Cu2 F8 Pa1 (Fmm2) | r²SCAN+U | magnetic moment: 0.09 μB/atom
Tl2Ac2NpS6 (C2/m) | HSE06 | computed least direct gap: 2.31 eV
Co1 Cu3 Y4 (Pm), wavelength: 555, thickness: 200 | r²SCAN, for the best-conducting or the mean polarisation | energy of the lowest plasmon for the best-conducting or the mean polarisation: 12.91 eV
Bi2CdO4 (I41/amd) | r²SCAN shifted to the HSE06 gap | refractive index at 589 nm (across c): 2.22 | refractive index at 589 nm (along c): 2.24
Cu(111)/SrVO3(110) (cubic perovskite type) | r²SCAN+rVV10 | work of separation: 1.04 J/m² | work of adhesion (at most twice the metal's surface energy): 1.04 J/m² | contact angle: 116 degrees | spacing: 1.55 Å
MoRuSi (P-6m2) | OFR2 | volume: 13.8 Å³/atom
K1 O8 Re2 Tl1 (P-1), (1 1 0) face | r2SCAN | surface energy: 0.18 J/m2
C2 K2 Pt1 (P-3m1) | HSE06 with spin–orbit coupling | undoped Seebeck coefficient with scattering by density of states (900 K): -545 μV/K
Fe2 Si3 Y3 (Cmcm) | r2SCAN | bulk modulus: 93 GPa
B4 Fe3 Mn1 (Pmm2) | r2SCAN | formation energy: -0.33 eV/atom
Al8 Ni6 Zn1 (R-3), (10-11) face, top layer Zn, then Ni and, on the other side, top layer Ni, then Al, Al, Ni, Al, Ni, Al, Al, Ni and Al | r2SCAN | mean surface energy: 2.06 J/m² | mean tensile surface stress averaged over directions: 0.7 N/m
PbAlIO6 (P312) | r2SCAN | bulk modulus: 112 GPa
Cu5 Mg6 Pt1 (Cmmm) | r2SCAN | shear modulus: 39.1 GPa | Young's modulus: 102 GPa | Poisson ratio: 0.30 | density: 5.98 g/cm³ | hydrostatic bulk modulus: 84.3 GPa | universal anisotropy index: 3.2
Ti2Ni (I4/mmm), +2.4% biaxial strain in the (001) plane, other dimensions held | LDA | lowest optical phonon at the zone centre (negative if imaginary): 161.4 cm⁻¹
Co2 Ru1 Y2 (C2/c) | r2SCAN | states at the Fermi level: 0.51 per eV per atom
Cl6 In2 La1 Rb1 (R3) | r²SCAN+rVV10 | energy above hull: 94 meV/atom | cohesive energy: 3.76 eV/atom | density: 3.38 g/cm³
Ba1 In1 P1 (Pnma), (1 0 0) face, top layer Ba, then P | r²SCAN+rVV10 | work function: 2.68 eV
Be1 Si3 Yb2 (Fmmm) | r2SCAN | states at the Fermi level: 0.53 per eV per atom
Co3 O8 Sr3 (Cm) | r²SCAN+U | magnetic moment: 0.21 μB/atom
Be1 Cd1 H1 P1 (P3m1) | r2SCAN | density of states within about 0.2 eV of the Fermi level: 0.133 states/eV per atom
HfAu8Zn2 (C2/m) | r2SCAN | quadrupole coupling size (Zn): 5.31 MHz | highest NQR line (Zn): 1.59 MHz
Mg1 S1 (R3m), CB electrons | HSE06 with spin–orbit coupling | Seebeck coefficient at 300 K (doping 1e+20 per cm³): -41 μV/K
Tl2CuCdBr6 (I4/m) | r²SCAN+rVV10 | distance to the next valence band of its spin: 0.04 eV
In4 Pt1 Sr1 (Cmcm) | r2SCAN | mean Bader basin volume (Sr): 19.7 Å³ | mean Bader basin volume (Pt): 26.4 Å³ | mean Bader basin volume (In): 25.4 Å³